DFT results

## Zr2Zn2GaGe (P-6m2)
HSEsol results
unit-cell volume (Z = 1): 99.76 Å³

## TiCr2Co9 (P4/mmm)
DFT-PBEsol results
unit cell volume: 124.8 Å³
number of atoms in the cell: 12

## AlSbI (P-3m1)
rev-vdW-DF2 results
unit cell volume (6 atoms): 217.2 Å³

## ZrV2Mo3 (Cmmm)
DFT-PBEsol results
unit cell volume (12 atoms): 183.7 Å³

## CsTlIn2ICl3 (Pm)
DFT-PBEsol results
volume of the unit cell (Z = 1): 289.4 Å³
volume per atom: 36.18 Å³

## TlFeF4 (P4/mbm)
r2SCAN+U results
unit cell volume (12 atoms): 184.1 Å³

## Zr6BiSb (Pm-3)
DFT-r2SCAN results
conventional cell volume (8 atoms): 180.3 Å³
volume per atom: 22.54 Å³

## PbEuCu2F8 (I422)
DFT-r2SCAN results
cell volume (Z = 2): 340.3 Å³
volume per atom: 14.18 Å³

## Nb2VRh (P4/mmm)
optPBE-vdW results
volume of the conventional unit cell (4 atoms): 63.98 Å³
volume per atom: 15.99 Å³

## LuMoO3 (P-1)
r2SCAN+rVV10 results
unit cell volume: 235.0 Å³
number of formula units Z: 4
volume per atom: 11.75 Å³

## In2PAs (P-4m2)
DFT-PBEsol results
conventional cell volume: 109.2 Å³
number of atoms in the cell: 4

## CuInVO5 (P21/c)
r2SCAN+U results
unit-cell volume (64 atoms): 795.5 Å³
volume per atom: 12.43 Å³